DFT results

crystal	space group	method	result
Bi2Sn6Sr	C2/m	r2SCAN+rVV10	interband ε2 at 3 eV 14; interband ε2 at 5 eV 5.1
CaAgBiTe3	R3m	r2SCAN+rVV10	average volume per atom 32.3 Å^3/atom
Rb2Se4Te	C2/m	HSE06 hybrid DFT	ε_inf 6.75; index of refraction (n) 2.60; optical anisotropy Δn 0.645; reflectivity below the band gap 0.197; high-frequency polarizability α∞ 35.0 Å³ per formula unit
CoIr2Si	Cmcm	r2SCAN+SOC	μ_orb of Co (spins ∥ c) 0.086 μ_B